{"compound": "shandite Co3S2Sn2", "method": "r2SCAN", "interband ε2 (3 eV)": 14, "interband ε2 (5 eV)": 9.8}
{"compound": "CrO5Ti2", "space_group": "P-1, triclinic", "method": "PBEsol+DMFT at 600 K", "magnetic ions' share of the states at the poorer edge of the gap by DMFT, taken as 0 if there is no gap or a wide band sets it [%]": 55}
{"compound": "Cr2Mn7Zr3", "space_group": "R-3m, rhombohedral", "method": "r2SCAN", "bulk modulus [GPa]": 82}
{"compound": "hexagonal Mg(0001)/rhombohedral LaAlO3(0001) interface", "method": "r2SCAN+rVV10 with HSE06 band edges", "remark": "this method failed a lab check: a barrier's change between two metals on one substrate", "electron barrier [eV]": 0.379, "hole barrier [eV]": 4.86}
{"compound": "CeCl6K3", "space_group": "R-3, rhombohedral", "method": "r2SCAN+U", "theoretical least direct gap [eV]": 2.13}
{"compound": "PdRu2W", "space_group": "P4/mmm, tetragonal", "method": "PBEsol", "theoretical band gap [eV]": 0.00}
{"compound": "S3Sb2", "space_group": "P-1, triclinic", "system": "electrons", "method": "HSE06 with spin–orbit coupling", "Seebeck coefficient at 900 K (doping 1e+18 per cm³) [μV/K]": -627, "Seebeck coefficient at 900 K (doping 1e+19 per cm³) [μV/K]": -430, "Seebeck coefficient at 900 K (doping 1e+20 per cm³) [μV/K]": -240, "Seebeck coefficient at 900 K (doping 1e+21 per cm³) [μV/K]": -90}
{"compound": "Cs3Ca2I2Cl5", "space_group": "I4/mmm", "method": "r2SCAN+rVV10", "energy above hull [meV/atom]": 0.0, "cohesive energy [eV/atom]": 3.79, "density [g/cm³]": 3.51, "formation energy with spin-orbit coupling [eV/atom]": -2.434}
{"compound": "FrI3V", "space_group": "P6_3/mmc, hexagonal", "method": "r2SCAN+U+rVV10", "magnetic moment [μB per atom]": 0.00}
{"compound": "B2GaNiO6", "space_group": "P-1, triclinic", "method": "r2SCAN+U", "elastic constant (C44) [GPa]": 85.1, "elastic constant (C55) [GPa]": 83.2, "elastic constant (C66) [GPa]": 124, "elastic constant (C14) [GPa]": -25.5, "elastic constant (C15) [GPa]": -16.5, "elastic constant (C16) [GPa]": 24.7}
{"compound": "Ga2Pd8Se", "space_group": "C2/m, monoclinic", "method": "r2SCAN", "permittivity at 633 nm (ε1)": -1.2, "permittivity at 633 nm (ε2)": 19}
{"compound": "Al5Be4Ni3O16", "space_group": "C2/m, monoclinic", "method": "HSE06", "theoretical band gap [eV]": 1.79}
{"compound": "AuBa2O4Sc", "space_group": "P4/mmm, tetragonal", "system": "at the lattice parameters of Ba2ScAgO4", "method": "PBEsol", "lowest optical phonon at the zone centre (negative if imaginary) [cm⁻¹]": 67.37, "mean electronic relative permittivity": 4.943, "long-wavelength refractive index (mean over directions)": 2.223, "birefringence (extraordinary less ordinary index)": 0.154}
{"compound": "Ge2Hf2NbTa", "space_group": "Immm, orthorhombic", "method": "r2SCAN", "shear modulus [GPa]": 73.9, "Young's modulus [GPa]": 193, "Poisson ratio": 0.30, "density [g/cm³]": 11.8, "hydrostatic bulk modulus [GPa]": 163, "universal anisotropy index": 2.9}
{"compound": "CaO6Ta2", "space_group": "C2/m, monoclinic", "system": "T = 300 K", "method": "r2SCAN", "median speed (heat carriers along the worst direction) [km/s]": 1.4, "median lifetime (heat carriers along the worst direction) [ps]": 12}
{"compound": "AgFSeSn", "space_group": "P4/nmm, tetragonal", "method": "r2SCAN with spin–orbit coupling", "remark": "The undoped crystal's own electrons and holes change the coefficient by 10 μV/K or more up to 10¹⁸ per cm³ at 900 K, and the second set's often at heavier doping and lower temperature too. Those values hang on the gap, and on giving electrons and holes the same relaxation time. r2SCAN usually makes a gap too narrow. HSE06 gives these bands a gap of 1.60 eV", "undoped Seebeck coefficient (a, 600 K) [μV/K]": 31, "undoped Seebeck coefficient (c, 600 K) [μV/K]": -1093, "undoped Seebeck coefficient (c, 900 K) [μV/K]": -808}
{"compound": "Ca4N8Pu3Zr", "space_group": "R-3m, rhombohedral", "method": "r2SCAN", "electrons per atom (filled shells, Pu 6d)": 1.7, "electrons per atom (filled shells, Pu 5f)": 4.9, "electrons per atom (filled shells, Zr 4d)": 2.1}
{"compound": "Cl6KPbSc", "space_group": "P-31c, trigonal", "method": "r2SCAN shifted to the HSE06 gap with spin–orbit coupling", "refractive index at 589 nm (across c)": 1.87, "refractive index at 589 nm (along c)": 1.79}
{"compound": "amorphous Al0.54Ti0.46O1.73", "method": "r2SCAN+rVV10", "remark": "a learned potential made the glass; this method failed its lab check; its conductivities tend to be low", "Allen-Feldman thermal conductivity (600 K) [W/(m K)]": 1.63}
{"compound": "O6TeTi2", "space_group": "P1, triclinic", "method": "r2SCAN+rVV10", "volume [Å³ per atom]": 12.7}
{"compound": "CoNiRuV", "space_group": "Pmmm, orthorhombic", "system": "neutral vacant vanadium site, 32-atom supercell", "method": "r2SCAN", "remark": "doubtful", "mean outward shift of the defect site's first shell of neighbours [Å]": -0.029, "largest shift of a host atom [Å]": 0.057}
{"compound": "YNp2", "space_group": "Cmmm", "method": "r2SCAN", "formation energy [eV per atom]": 0.17}
{"compound": "amorphous Sn0.78In0.22O1.89", "method": "r2SCAN+rVV10", "remark": "a learned potential made the glass", "density [g/cm³]": 6.495, "Young's modulus [GPa]": 116.445, "mean coordination of the cations": 5.794, "mean bond length [Å]": 2.085, "formation energy [eV/atom]": -1.734}
{"compound": "anatase TiO2", "space_group": "I41/amd", "system": "vacancy of O next to a vacancy of Ti", "method": "HSE06", "remark": "the host may rearrange around v_O–v_Ti(+2); a lower state of v_O–v_Ti(+2) may be missing; the host may rearrange around v_Ti(0)", "binding energy (positive if they attract) (Fermi level at the host's own trapped hole's level) [eV]": 0.25}